MgHgAsBr (space group R3m) | LDA | cell volume (hexagonal axes) 340.6 Å³ | number of formula units Z 3
PdAu6In (space group Fmmm) | PBEsol | conventional cell volume (Z = 4) 545.5 Å³
ScGaAl2N4 (space group R3m) | PBEsol | volume of the conventional unit cell (hexagonal axes) 278.7 Å³ | number of formula units Z 3
beta-beryllia | HSE06 | volume of the unit cell 56.71 Å³ | number of formula units Z 4 | volume per atom 7.089 Å³